DFT results

Q: What does HSE06, as a correction to r2SCAN+rVV10 give for a TbZnPO(0001) slab in R3̄m (remark: 4f levels left out)?
A: The surface ionisation energy by HSE06 is 4.52 eV and the surface electron affinity by HSE06 at the most stable face is 2.46 eV.